[DFT (r2SCAN)] cubic Al2Fe6Y3 in Im-3m: Fermi-level DOS projected onto Y 4d orbitals (per eV per Y atom) = 0.42, Fermi-level DOS projected onto Fe 3d orbitals (per eV per Fe atom) = 0.77, Fermi-level DOS projected onto Al 3p orbitals (per eV per Al atom) = 0.24
[DFT (r2SCAN)] orthorhombic In2Pd3Hf in Cmmm: 400–700 nm absorption cross section per volume of a sphere in water in the small-particle limit = 18 μm²/μm³, 700–1350 nm absorption cross section per volume of a sphere in water in the small-particle limit = 6.1 μm²/μm³